First-principles data

crystal & symmetry & method & remark & formation energy [eV per atom] & expt. \\
\hline
Ti3Nb2V2N7 & R3m & PET-MAD-S 1.6 (machine-learned potential) & - & -1.5 & - \\
NbMnGe & P-62m & r2SCAN & - & -0.4 & - \\
Hf2Pd3Zn & P4mm, tetragonal & r2SCAN & - & -0.7 & - \\
FeH3Na & Pm-3m, cubic & r2SCAN & - & 0.0 & - \\
CGa3N3Si & Pm, monoclinic & r2SCAN & - & -0.6 & - \\
CdGaSn2 & P4/mmm, tetragonal & PET-MAD-S 1.6 (machine-learned potential) & - & 0.2 & - \\
Cd2O7PV & Cm, monoclinic & r2SCAN & - & -2.2 & - \\
InSc2Zr & P4/mmm, tetragonal & PET-MAD-S 1.6 (machine-learned potential) & - & -0.3 & - \\
Mg4N6PSb & Cm, monoclinic & PET-OMAD-S (machine-learned potential) & - & -0.7 & - \\
La5N6Ni2Sr & P4/mmm, tetragonal & r2SCAN & - & -1.2 & - \\
RuPt2 & P-3m1 & r2SCAN-L & - & 0.0 & - \\
Cl2Cs6FI3 & C2/m, monoclinic & r2SCAN+rVV10 & - & -2.1 & - \\
Ta4Mo3Ir & Pmmm & r2SCAN & - & -0.4 & - \\
BiPb2Se6Tl3 & C2/m, monoclinic & r2SCAN+rVV10 & - & -0.5 & - \\
In2MgSe4 & R-3m, rhombohedral & HSE06+D3 & - & -0.9 & - \\
GeTi & Cmmm, orthorhombic & r2SCAN & - & -0.5 & - \\
CdMgN2Rh2 & P4/mmm, tetragonal & PET-OMAD-S (machine-learned potential) & - & 0.0 & - \\
HgNb2Te4 & P3m1, trigonal & r2SCAN+rVV10 & - & -0.4 & - \\
Co4Mn4Si7PN16 & P-4 & r2SCAN & - & -0.8 & - \\
In2Ni3Te2 & R-3m, rhombohedral & HSE06 & doubtful: it includes the strain energy of another functional's geometry & -0.2 & - \\
Al3AsInSb3 & P3m1, trigonal & r2SCAN & - & -0.3 & - \\
Co6Sc4TaTi & I4/mmm, tetragonal & PBEsol & - & -0.4 & - \\
TaTi3Al8 & Cm & vdW-DF2 & doubtful: it includes the strain energy of another functional's geometry & -0.4 & - \\
STa & R-3m, rhombohedral & r2SCAN+rVV10 & - & -0.9 & - \\
IOPm & P4/nmm, tetragonal & r2SCAN+rVV10 & - & -3.0 & - \\
BeBr4Rb2 & P2_1/m, monoclinic & r2SCAN+rVV10 & - & -1.7 & - \\
BiCuSn & Fddd, orthorhombic & SG4 & doubtful: it includes the strain energy of another functional's geometry & 0.0 & - \\
InGa2Al2As5 & Imm2 & PBEsol & - & -0.3 & - \\
SrLaZrTaO4N2 & Pc & HSE06 & - & -2.7 & - \\
anglesite (O4PbS) & Pnma, orthorhombic & r2SCAN, corrected for spin-orbit coupling & - & -1.5 & formation enthalpy -219.9 kcal/mol (BaSO4 type, 298 K) \\
GeOSe & Cc, monoclinic & r2SCAN & - & -0.9 & - \\
C2Pr2Te & C2/c, monoclinic & r2SCAN & - & -0.9 & - \\